Computed values

Crystal  Space group  System  Functional  Remark  Result
RaPbSO6  P312, No. 149  -  DFT-LDA  -  calculated smallest direct gap 1.522 eV
SrGaGeH  P3m1  electrons  r²SCAN + spin-orbit coupling  The undoped crystal's own electrons and holes change the coefficient by 10 μV/K or more up to 10¹⁸ per cm³ at 900 K, and the second set's often at heavier doping and lower temperature too. Those values hang on the gap, and on giving electrons and holes the same relaxation time. r2SCAN usually makes a gap too narrow. HSE06 gives these bands a gap of 0.97 eV  highest power factor over relaxation time (300 K) 18 ×10¹⁰ W/(m K² s); highest power factor over relaxation time (600 K) 46 ×10¹⁰ W/(m K² s); highest power factor over relaxation time (900 K) 86 ×10¹⁰ W/(m K² s)
Bi3Sb2S2  C2/m, No. 12  -  BEEF-vdW  -  formation energy -0.11 eV per atom
Li3BN2  P21/c, No. 14  substitutional carbon impurity at the nitrogen site, at (0.07, 0.56, 0.78), Wyckoff 4e, for the growth condition that minimizes the defect's E_f  r²SCAN with HSE06 band edges  -  formation energy with Fermi level in mid gap 1.54 eV
Ba4HfRu3O12  R-3m  -  r2SCAN meta-GGA  -  gap slope with pressure -11.6 meV/GPa; calculated gap slope with log volume 1.53 eV; calculated least direct gap slope with log volume 1.42 eV; log moment slope with log volume 0.63; hydrostatic bulk modulus 132 GPa
SnGe7Te8  R3m, No. 160  -  r²SCAN+rVV10  -  mean Bader charge (Sn) 0.66 e; mean Bader charge (Ge) 0.40 e; mean Bader charge (Te) -0.43 e
Zr2IrAl3  R-3m, No. 166  -  r2SCAN meta-GGA  -  formation energy -0.83 eV per atom
ScGeTaO6  P42nm  -  SevenNet-0 (machine-learned potential)  -  volume 11.3 Å³ per atom